vdW-DF2 predicts that Ba2GdInTe5 in Cmc21 has a volume of the unit cell of 1466 Å³ and a number of atoms in the cell of 36.
r2SCAN predicts that Li2ZnSiSe2S2 in C2, No. 5 has a volume of the conventional unit cell of 335.6 Å³ and a number of atoms in the cell of 16.
vdW-DF2 predicts that Pb2ZrTiO6 in Cm has a unit cell volume of 300.0 Å³ and a number of atoms in the cell of 20.
r2SCAN+rVV10 predicts that Ti2V2O9 in C2/m, No. 12 has a conventional cell volume of 630.2 Å³, a number of formula units Z of 4 and a volume per atom of 12.12 Å³.
HSE06+D3 predicts that C4H3N3 in Pc has a cell volume of 217.7 Å³ and a number of formula units Z of 2.
PBEsol predicts that Y3BiSe4 in Pm-3m, No. 221 has a unit cell volume (8 atoms) of 196.5 Å³.
PBEsol gives LaGaOS2 in Pca21, No. 29 a unit-cell volume (Z = 4) of 389.9 Å³ and a volume per atom of 19.49 Å³.
r2SCAN predicts that VW2Ir3 in Pmmm, No. 47 has a cell volume (Z = 1) of 87.00 Å³ and a volume per atom of 14.50 Å³.